Calculated properties

[r2SCAN] tetragonal FeNi14Si in P4/mmm: volume of the unit cell (16 atoms) = 169.3 Å³
[r2SCAN] cubic Zr8H9 in F-43m: volume of the unit cell (68 atoms) = 860.9 Å³
[r2SCAN+rVV10] orthorhombic lead iodate (Pb(IO3)2) in Pbcn: volume of the unit cell (36 atoms) = 554.0 Å³, volume per atom = 15.39 Å³
[EAM (force field)] orthorhombic TaW5 in Cmmm: volume of the unit cell = 193.5 Å³, number of formula units Z = 2
[HSE06] tetragonal Y2Ti2O5Se2 in I4/mmm: volume of the unit cell = 344.1 Å³, number of formula units Z = 2
[HSE06] HfMo2O8 in C222: volume of the unit cell = 564.1 Å³, number of atoms in the cell = 44
[r2SCAN] triclinic CeLuNp2O6 in P1: volume of the unit cell = 148.6 Å³, number of formula units Z = 1
[PBEsol] tetragonal ruthenium dioxide (RuO2) in P42/mnm: volume of the unit cell (6 atoms) = 61.45 Å³
[PBE] orthorhombic Zr4PdZn in Cmmm: volume of the unit cell (Z = 2) = 245.0 Å³
[MACE-MPA-0 (machine-learned potential)] trigonal RbAu3PI in P3m1: volume of the unit cell (6 atoms) = 212.2 Å³
[PBEsol] Zr2TeSe in Pmc21: volume of the unit cell = 176.0 Å³, number of formula units Z = 2
[SevenNet-0 (machine-learned potential)] tetragonal Nd2PdO4 in I4/mmm: volume of the unit cell = 203.6 Å³, number of formula units Z = 2
[r2SCAN+rVV10] tetragonal CrPO5 in P4/n: volume of the unit cell (Z = 2) = 152.4 Å³, volume per atom = 10.88 Å³
[r2SCAN+rVV10] CsBe2Cl5 in C2: volume of the unit cell = 388.8 Å³, number of atoms in the cell = 16
[HSE06+D3] orthorhombic BiAsSe3 in Pnma: volume of the unit cell = 494.2 Å³, number of atoms in the cell = 20
[r2SCAN] rhombohedral Zn3RuS8 in R-3: volume of the unit cell (hexagonal axes, 36 atoms) = 605.9 Å³
[EAM (force field)] rhombohedral CoNi2Al in R-3m (remark: doubtful: it relaxed to a cell whose proportions differ from the given one's by over 8%): volume of the unit cell (hexagonal axes, 12 atoms) = 145.5 Å³, volume per atom = 12.13 Å³
[LDA] hexagonal magnesium cyanamide (MgCN2) in P63/mmc: volume of the unit cell (8 atoms) = 85.04 Å³
[TM] cubic BaCaNiSbO6 in F-43m: volume of the unit cell = 490.4 Å³, number of atoms in the cell = 40
[PET-OMAD-S (machine-learned potential)] phenacite-type germanium nitride: volume of the unit cell (14 atoms) = 173.1 Å³
[EAM (force field)] Ta5Mo in Cmmm: volume of the unit cell = 210.7 Å³, number of formula units Z = 2
[PBE] orthorhombic ZrTaSi2 in Pmmm: volume of the unit cell = 67.79 Å³, number of formula units Z = 1, volume per atom = 16.95 Å³
[r2SCAN] monoclinic La5Ni2Pd5 in C2/m: volume of the unit cell = 551.3 Å³, number of atoms in the cell = 24
[GFN1-xTB (tight binding)] orthorhombic GaB5N4As2 in Amm2: volume of the unit cell = 298.3 Å³, number of atoms in the cell = 24